Calculated properties

Formula  Symmetry  Method  Absorption threshold for vertical transitions at α = 1 μm⁻¹ [eV]  Calculated excess of the optical onset over the energy gap [eV]  Absorption threshold for vertical transitions at α = 10 μm⁻¹ [eV]  Direct absorption coefficient at 589 nm [per μm]  Ideal solar conversion efficiency of a 0.5 micron thick PV cell without phonon-assisted absorption [%]
AcMnO2S  Cmcm  r2SCAN shifted to the HSE06 gap  3.42  0.16  4.04  0.00  1.2